Calculated properties

| Compound | Symmetry | System | Method | Result |
|---|---|---|---|---|
| Gd1 O1 P1 Zn1 | R-3m, rhombohedral | at 300 K | DFT-r2SCAN | lattice thermal conductivity within one 100 nm grain (a) 5.6 W/(m K); lattice thermal conductivity within one 100 nm grain (b) 5.6 W/(m K); lattice thermal conductivity within one 100 nm grain (c) 2.6 W/(m K) |
| ZnGa4P4S | R3m | +1% biaxial strain in the (11-20) plane | vdW-DF2 | energy relative to the unstrained cell 1.742 meV/atom; mean in-plane stress, positive in tension 1.346 GPa |